DFT results

Q: What does DFT-PBEsol give for Bi2O8PtZn (space group #10)?
A: The volume of the conventional unit cell (12 atoms) is 148.2 Å³ and the volume per atom is 12.35 Å³.

Task: estimate the WC result for face-centered cubic Au.
Answer: volume of the conventional unit cell (4 atoms) 68.55 Å³

Q: What does DFT-r2SCAN give for Co2Ni3Sr (space group #191)?
A: The volume of the conventional unit cell (6 atoms) is 87.90 Å³.

Q: What does HSE12s give for CdGeMn2 (space group #107) (remark: doubtful: the cells may be in different spin or electronic states, so their differences needn't come from the stated change)?
A: The volume of the conventional unit cell is 118.7 Å³, the number of formula units Z is 2 and the volume per atom is 14.84 Å³.